SrSi4O9 in Ima2 | r²SCAN | mean atomic volume 14.2 A^3/atom
defect chalcopyrite ZnIn2Se4 | r2SCAN+rVV10 (remark: without LO-TO splitting) | highest Γ-point phonon frequency 220 cm^-1
Cd2Zn3Se3Te2 in R3m | PET-OMAD-S (machine-learned potential) | mean atomic volume 26.9 A^3/atom
Sr3Cr2ZrO9 in C2 | r2SCAN+U | formation energy from the elements -2.97 eV/atom
La2MgAg3Sn4 in P-4m2 | r²SCAN | lanthanum 5d density of states at the Fermi energy per eV per lanthanum atom 0.57 | lanthanum 4f density of states at the Fermi energy per eV per lanthanum atom 0.087 | silver 4d density of states at the Fermi energy per eV per silver atom 0.069 | tin 5s density of states at the Fermi energy per eV per tin atom 0.046 | tin 5p density of states at the Fermi energy per eV per tin atom 0.33
Ca2ScRh4As3 in P-4m2, (112) surface plane, terminated by As over Rh | r²SCAN | average surface stress (f_xx + f_yy)/2 (positive in tension) 1.6 N/m
ZnTe | r²SCAN (remark: signs depend on the cell's orientation) | second-order nonlinear coefficient d14 53.3 pm/V
ScMnFe2Co2 in Imm2 | LDA | DOS near E_F (about ±0.4 eV) 1.073 states/eV per atom | spin polarization near E_F -21.12 % | max. atomic spin moment m_s 3.371 Bohr magnetons
BaAlBi2 in Cmcm | r2SCAN+rVV10 | interband imaginary permittivity ε″ at 3 eV 15 | interband imaginary permittivity ε″ at 5 eV 6.8
TaTiCo3Cu in R3m, +0.8% uniaxial strain along [0001] | r²SCAN | mean atomic volume 12.4 A^3/atom
La4SnAsSe2 in P2/m | r2SCAN+rVV10 | real part ε_1 of the complex permittivity for 633 nm light 5.8 | imaginary part of the relative permittivity at 633 nm 7.1
Na3Ni(AsO4)(CO3) in P21/m | r2SCAN+U | CBM effective mass 2.80 m_e
CaBiTiO5 in P21/c | r²SCAN | average Bader charge of Ca 1.63 e | average Bader charge of Bi 2.20 e | average Bader charge of Ti 2.25 e | average Bader charge of O -1.22 e
La6TaO12 in R-3 | PBEsol | calculated density 6.724 g/cm³ | average distance from each atom to its closest neighbor 2.214 Å | unit-cell parameter a 10.24 Å | cell parameter along the c axis 9.838 Å | ⟨d_NN⟩ (La site, 7-fold coordination) 2.462 Å
YCo4In in F-43m | r²SCAN | dip position in the reflection spectrum 650 nm | R_min at the reflectivity dip 52 %
ZnCl6 in P-1 | r2SCAN+rVV10 | m_e* (19° from c*) 0.32 m_e | effective mass m_n* for electrons 6° away from [1−10] 3.2 m_e | effective mass m_n* for electrons 31° away from [11−1] 10 m_e
CrAsO4 in Cmcm | r2SCAN+U | incompressibility 116 GPa
Bi3SbTe6 in R-3m, interstitial F | the study of a defect in HSE06 (with r2SCAN+rVV10's lattice and size correction) | defect acceptor charge transition level (CTL) relative to E_V from the HSE06 hybrid functional 0.13 eV | HSE06 energy separation between the deepest defect level and the nearest band edge 0.13 eV
SrRh2Ge2 in I4/mmm | r²SCAN | plasma frequency 4.1 eV | root-mean-square Fermi velocity 0.68 ×10⁶ m/s | density of states at the Fermi level for both spins 0.26 per eV per atom | Eliashberg coupling constant λ 0.21 | electron–phonon transport coupling constant λ_tr 0.22 | energy below which phonons contribute 50% of the transport coupling constant λ_tr 15 meV
ZrRuFeSi in F-43m | RPA@r2SCAN | formation energy from the elements -0.54 eV/atom
ordered Ga0.25Al0.75P0.75Sb0.25 in Pmm2 | PBEsol | formation energy from the elements -0.37 eV/atom
InGa4S7 in Pmn21 | r2SCAN+rVV10 | DOS effective mass m_d* of the conduction band 2.2 m_e | CB effective density of states at 300 K 8.4e+19 cm^-3 | energy difference from the first conduction band to the next with the same spin 0.00 eV | hole mass 11 m_e | hole density-of-states effective mass 11 m_e | effective valence band density of states (300 K) 8.8e+20 cm^-3
AlBNP in Pmc21, +3% biaxial strain in the (001) plane, other dimensions held | HSE06 | calculated band gap 1.34 eV
1T-SiTe2, +2% uniaxial strain along [11-20], other dimensions held | r2SCAN+D3(BJ) | lowest zone-center optical phonon frequency (negative if imaginary) 78.79 cm^-1